First-principles data

compound; space group; case; method; remark; result
MgWF6; R-3; -; r2SCAN+U; -; "maximum phonon frequency 671 cm-1; highest Γ-point LO phonon wavenumber 664 cm-1; arithmetic mean of the phonon frequencies 284 cm-1; θ_D (from mean phonon frequency) 544 K; widest gap in the phonon density of states 53 cm-1; zero-point energy correction 52.7 meV per atom"
tetragonal HfMoAl6 intermetallic; P4/mmm, #123; -; r²SCAN; metallic, and in good metals electrons carry most of the heat; "K/G 1.34; compressional wave velocity 6.77 km/s; shear sound velocity 4.14 km/s; Debye-averaged speed of sound 4.57 km/s; Debye temp. 542 K; minimum lattice thermal conductivity κ_min 1.3 W m⁻¹ K⁻¹"
Hg3ZrS2Cl6; P-3m1; -; r²SCAN; -; E_g (r2SCAN, no SOC) 3.17 eV
orthorhombic CaSiO3; Imma, #74; -; HSE; -; computed band-gap energy 5.99 eV
monoclinic WBiSbO6; C2, #5; electron carriers; r2SCAN + spin-orbit coupling; -; "maximum power factor per unit relaxation time (PF/τ) at 300 K 6.7 ×10¹⁰ W/(m K² s); maximum power factor per unit relaxation time (PF/τ) at 600 K 13 ×10¹⁰ W/(m K² s); maximum power factor per unit relaxation time (PF/τ) at 900 K 20 ×10¹⁰ W/(m K² s)"
orthorhombic Au4In3Ge (gold indium germanide); Pmm2, #25; -; r²SCAN; -; "σ_abs/V for a small spherical nanoparticle in water at λ = 400–700 nm 9.3 μm²/μm³; σ_abs/V for a small spherical nanoparticle in water at λ = 700–1350 nm 2.2 μm²/μm³"
hexagonal ScAgAl intermetallic; P-62m, #189; -; r²SCAN; -; "CIE L* 80; a* (CIELAB colour) -2; colour coordinate b* 7; metric chroma C*_ab 7"
orthorhombic Mg5Au intermetallic; Cmcm, #63; -; r²SCAN; -; ρλ product along the least favorable axis 16.5 ×10⁻¹⁶ Ω m²
monoclinic Sn5O6 (tin oxide); P21/c, #14; paired O-on-Sn and Sn-on-O antisites, charge: 0; r2SCAN+rVV10; ends as another defect, in which an exchanged atom lies far from the site that it was given; swap energy ΔE_swap for two nearby atoms 6.66 eV
hexagonal Hf4C2BiP; P-6m2, #187; -; r²SCAN; -; "V_zz at the P nucleus -0.18 ×10²¹ V/m²; asymmetry parameter of the electric field gradient at P 0.00"
trigonal CsRbAg2Te2 (cesium rubidium silver telluride); P-3m1, #164; -; GGA-PBEsol; -; minimum optical phonon frequency ω_min at the Γ point (imaginary modes negative) 34.83 cm-1
a-Hf0.59Zr0.41OxNy (N/(N+O) = 0.39); -; -; r2SCAN+rVV10; a learned potential made the glass; "average Born dynamical charge of hafnium 4.92 e; average Born dynamical charge of nitrogen -3.35 e; average Born dynamical charge of oxygen -2.72 e; average Born dynamical charge of zirconium 5.00 e"
monoclinic NaHSeO4; P21/c, #14; -; r²SCAN; -; isochoric specific heat capacity (298 K) 0.700 kJ/(kg K)
hexagonal Ca3MgAl3Ge2 (calcium magnesium aluminum germanide); P-62m, #189; -; r²SCAN; -; "CIE L* 82; a* (CIELAB colour) -1; colour coordinate b* 4; metric chroma C*_ab 4"
Sc8Sn2Te; C2/m; -; r²SCAN; -; number of electrons per f.u. not assigned to any atom 0.71
NiRhCu3; Cc; -; r²SCAN; -; "Ni 3d PDOS at E_F (states/eV/Ni atom) 1.18; Rh 4d PDOS at E_F (states/eV/Rh atom) 1.40; Cu 3d PDOS at E_F (states/eV/Cu atom) 0.17"